C$_4$H$_6$CoO$_6$ [P2$_1$/c] was studied in r2SCAN+U+rVV10, where its isochoric heat capacity (50 K) equals 34 J/(mol K), its isochoric heat capacity (100 K) equals 83 J/(mol K), its isochoric heat capacity (200 K) equals 143 J/(mol K), its isochoric heat capacity (298 K) equals 187 J/(mol K), its isochoric heat capacity (600 K) equals 282 J/(mol K) and its isochoric heat capacity (1000 K) equals 343 J/(mol K).

CsCl-type RuAl (biaxially strained by -1.5% in the (110) plane) was studied in PBEsol+DMFT, where its electronic heat capacity coefficient γ equals 4.372 mJ/(mol K²).

La$_3$Au$_4$Ge$_4$ [Immm] was studied in r2SCAN, where its energy above hull equals 41 meV/atom, its cohesive energy equals 4.52 eV/atom, its states at Fermi level equals 0.27 per eV per atom, its unenhanced Sommerfeld coefficient equals 7.0 mJ/(mol K²), its density equals 10.2 g/cm³ and its formation energy with spin-orbit coupling equals -0.799 eV/atom.

Within r2SCAN, harmonic, at constant volume, ThCu$_2$As$_2$ [Pnma] is found to have a harmonic heat capacity at 298 K by r2SCAN of 119.0 J/(mol K).

Ti$_3$Co$_4$Zn [R$\bar{3}$m] was studied in PBEsol+DMFT, where its electronic heat capacity coefficient γ equals 34.856 mJ/(mol K²).

La$_4$SbAs$_2$Se [P2/m] was studied in r2SCAN+rVV10, where its energy above hull equals 16 meV/atom, its cohesive energy equals 5.46 eV/atom, its states at Fermi level equals 0.28 per eV per atom, its unenhanced Sommerfeld coefficient equals 5.36 mJ/(mol K²), its density equals 6.18 g/cm³ and its formation energy with spin-orbit coupling equals -1.894 eV/atom.

MgNiSiO$_4$ [Pnma] was studied in r2SCAN+U, where its isochoric heat capacity (50 K) equals 8.4 J/(mol K), its isochoric heat capacity (100 K) equals 37.1 J/(mol K), its isochoric heat capacity (200 K) equals 89.6 J/(mol K), its isochoric heat capacity (298 K) equals 119.7 J/(mol K), its isochoric heat capacity (600 K) equals 155.4 J/(mol K) and its isochoric heat capacity (1000 K) equals 167.3 J/(mol K).

YSc$_2$Ga [Cmcm] was studied in r2SCAN, where its energy above hull equals 59 meV/atom, its cohesive energy equals 4.13 eV/atom, its states at Fermi level equals 0.75 per eV per atom, its unenhanced Sommerfeld coefficient equals 7.04 mJ/(mol K²) and its density equals 4.25 g/cm³.

amorphous Fe64B19Al17 was studied in r2SCAN (remark: a learned potential made the glass), where its vibrational entropy at 300 K equals 2.86 k_B per atom and its zero-point energy equals 51.1 meV/atom.

La6AuTe2 [P-62m] was studied in r2SCAN+rVV10, where its energy above hull equals 19 meV/atom, its cohesive energy equals 4.81 eV/atom, its states at Fermi level equals 0.84 per eV per atom, its unenhanced Sommerfeld coefficient equals 17.82 mJ/(mol K²), its density equals 7.52 g/cm³ and its formation energy with spin-orbit coupling equals -1.014 eV/atom.

Within r2SCAN, Sr$_2$Au$_4$Ge$_3$Sb [P$\bar{4}$m2] is found to have an energy above hull of 67 meV/atom, a cohesive energy of 3.66 eV/atom, a states at Fermi level of 0.36 per eV per atom, an unenhanced Sommerfeld coefficient of 8.6 mJ/(mol K²), a density of 9.57 g/cm³ and a formation energy with spin-orbit coupling of -0.529 eV/atom.

Nb$_2$CoB$_2$ [Immm] was studied in PBEsol+DMFT at 600 K with a fixed double counting, where its magnetic ions' share of the states at the poorer edge of the gap by DMFT, taken as 0 if there is no gap or a wide band sets it equals 0.00 % and its electronic heat capacity coefficient by DMFT equals 10.15 mJ/(mol K²).

Ag5Zn8 with Al on 1 of 16 Zn sites was studied in r2SCAN, where its volume change on forming from the elements equals -0.976 %, its heat of formation equals -0.0344 eV/atom and its energy above competing phases equals 0.000057 eV/atom.

Within r2SCAN, FeNiGa [P3m1] is found to have an energy above hull of 43 meV/atom, a cohesive energy of 4.28 eV/atom, a states at Fermi level of 0.49 per eV per atom, an unenhanced Sommerfeld coefficient of 3.48 mJ/(mol K²) and a density of 8.58 g/cm³.

Zn3V2O8 [Cmce] was studied in r2SCAN, harmonic, at constant volume, where its harmonic heat capacity at 298 K by r2SCAN equals 244 J/(mol K).

Within r2SCAN, La$_2$IrIn [Cmcm] is found to have an energy above hull of 3 meV/atom, a cohesive energy of 5.10 eV/atom, a states at Fermi level of 0.60 per eV per atom, an unenhanced Sommerfeld coefficient of 5.60 mJ/(mol K²), a density of 8.35 g/cm³ and a formation energy with spin-orbit coupling of -0.733 eV/atom.